Computed values

At the DFT (PBEsol) level, monoclinic ordered Zr0.5Ti0.5V5 (C2/m) shows a unit-cell volume (24 atoms) of 334.9 Å³.
According to r2SCAN+rVV10, Mg4ZnIn3 (P4/mmm) has a conventional cell volume (Z = 1) of 169.1 Å³.
According to r2SCAN meta-GGA, orthorhombic nickel trialuminide (Pnma) has a cell volume of 229.1 Å³ and a number of atoms in the cell of 16.
According to DFT (PBEsol), tetragonal Ni2HfGe2 (P4/nmm) has a unit cell volume (10 atoms) of 142.8 Å³.
According to DFT-LDA, tetragonal CdHfF6 (P4/mmm) has a cell volume V of 148.5 Å³ and a number of formula units Z of 1.
According to r2SCAN+D3(BJ), carbon dioxide phase III (remark: doubtful: two programs disagree under rVV10) has a cell volume V (12 atoms) of 167.2 Å³.
At the r2SCAN meta-GGA level, EuIrAl3 (I4mm) shows a unit-cell volume (10 atoms) of 198.2 Å³.
At the r2SCAN meta-GGA level, hexagonal ErIrSn (P-62m) shows a volume of the conventional unit cell (9 atoms) of 185.3 Å³.
According to r2SCAN+rVV10, triclinic C22H24Eu2O16 (P-1) has a volume of the conventional unit cell (Z = 1) of 621.4 Å³.
According to DFT (PBE), tetragonal PbSnSeTe (P4/mmm) has a conventional cell volume (Z = 1) of 126.3 Å³ and a volume per atom of 31.56 Å³.
At the MACE-MPA-0 (machine-learned potential) level, monoclinic ScGaO3 (C2/m) shows a unit cell volume of 227.0 Å³ and a number of atoms in the cell of 20.
According to DFT (PBEsol), Ta3W2 (I4/mmm) has a volume of the conventional unit cell of 167.4 Å³, a number of atoms in the cell of 10 and a volume per atom of 16.74 Å³.
According to r2SCAN+rVV10, Tl2MgBr4 (I4/mmm) has a unit cell volume of 443.5 Å³ and a number of formula units Z of 2.
According to r2SCAN+rVV10, rhombohedral RbTlSrCr2O8 (R3m) has a conventional cell volume (hexagonal axes, Z = 3) of 602.9 Å³ and a volume per atom of 15.46 Å³.
At the DFT-LDA level, tetragonal MgYZn2In (I-4m2) shows a volume of the unit cell (Z = 2) of 196.2 Å³ and a volume per atom of 19.62 Å³.
According to r2SCAN meta-GGA, monoclinic cobalt arsenic sulfide (P2_1/c) has a unit cell volume of 175.9 Å³ and a number of formula units Z of 4.
According to r2SCAN+rVV10, trigonal WB2S4 (P3m1) has a cell volume V (7 atoms) of 109.3 Å³.
At the SevenNet-l3i5 (machine-learned potential) level, tetragonal Ba3Si2 (P4_32_12) shows a unit cell volume (20 atoms) of 685.3 Å³.
At the r2SCAN meta-GGA level, triclinic KScTeSe (P1) shows a conventional cell volume (12 atoms) of 352.4 Å³ and a volume per atom of 29.37 Å³.
At the r2SCAN meta-GGA level, tetragonal MgMnSe2 (P-4m2) shows a unit-cell volume of 102.6 Å³ and a number of formula units Z of 1.
According to PET-MAD-S 1.6+D3(BJ) (machine-learned potential), hexagonal barium monoaluminate (P6_322) has a conventional cell volume of 206.2 Å³ and a number of formula units Z of 2.
According to r2SCAN meta-GGA, orthorhombic Zn3STe2 (C222) has a conventional cell volume (Z = 2) of 276.7 Å³ and a volume per atom of 23.06 Å³.
According to rVV10, monoclinic C3IN (P2_1/m) has a cell volume V (Z = 2) of 206.0 Å³.
According to r2SCAN meta-GGA, Y4IrSe3 (Cmmm) has a unit cell volume (Z = 2) of 393.9 Å³ and a volume per atom of 24.62 Å³.
At the vdW-DF2 level, rhombohedral ordered Zr0.25Ti0.75S2 (R-3m) shows a cell volume (hexagonal axes, 36 atoms) of 798.5 Å³.
According to r2SCAN+rVV10, tetragonal La4Bi2O (I4/mmm) has a cell volume (Z = 2) of 416.2 Å³.
According to r2SCAN+rVV10, orthorhombic Ba2MgAs2 (Cmc2_1) has a volume of the conventional unit cell (Z = 4) of 645.0 Å³.
According to r2SCAN meta-GGA, half-Heusler LuPtBi has a unit cell volume of 290.3 Å³, a number of formula units Z of 4 and a volume per atom of 24.19 Å³.
At the GFN1-xTB (tight binding) level, Ti5CN4 (C2/m) shows a cell volume V of 186.8 Å³ and a number of formula units Z of 2.
At the PET-OMat-S (machine-learned potential) level, tetragonal molybdenum(VI) oxide (P4/nmm) shows a cell volume V (Z = 2) of 116.8 Å³.
According to MS2, fcc platinum has a volume of the conventional unit cell of 59.55 Å³ and a number of atoms in the cell of 4.
According to rVV10, trigonal MoSSe (P3m1) has a unit cell volume of 59.09 Å³ and a number of formula units Z of 1.